DFT results

## Zr4Rh7Ge6 (Im-3m)
r2SCAN meta-GGA results
resistivity temperature coefficient α at 300 K: 0.36 % per K
resistivity ρ at T = 77 K: 14 micro-ohm cm
8 nm wire resistivity at 300 K along the best of three axes: 130 micro-ohm cm
current-weighted electron mean free path at 300 K: 4.0 nm
Drude momentum relaxation time at 300 K: 12 fs
electronic contribution to the thermal conductivity at 300 K (Wiedemann–Franz law): 7.6 W m-1 K-1

## In3SbTe2 (Immm)
PBEsol+SOC results
resistivity temperature coefficient α at 300 K: 0.34 % per K
resistivity ρ at T = 77 K: 3.3 micro-ohm cm
8 nm wire resistivity at 300 K along the best of three axes: 25 micro-ohm cm
current-weighted electron mean free path at 300 K: 11 nm
Drude momentum relaxation time at 300 K: 9.1 fs
electronic contribution to the thermal conductivity at 300 K (Wiedemann–Franz law): 47 W m-1 K-1

## Hf2V3Co (R-3m)
r2SCAN meta-GGA results
resistivity temperature coefficient α at 300 K: 0.38 % per K
resistivity ρ at T = 77 K: 4.5 micro-ohm cm
8 nm wire resistivity at 300 K along the best of three axes: 45 micro-ohm cm
current-weighted electron mean free path at 300 K: 7.9 nm
Drude momentum relaxation time at 300 K: 19 fs
electronic contribution to the thermal conductivity at 300 K (Wiedemann–Franz law): 21 W m-1 K-1

## CaPt3P (P4/nmm)
PBEsol+SOC results
resistivity temperature coefficient α at 300 K: 0.35 % per K
resistivity ρ at T = 77 K: 14 micro-ohm cm
8 nm wire resistivity at 300 K along the best of three axes: 65 micro-ohm cm
current-weighted electron mean free path at 300 K: 3.5 nm
Drude momentum relaxation time at 300 K: 6.0 fs
electronic contribution to the thermal conductivity at 300 K (Wiedemann–Franz law): 11 W m-1 K-1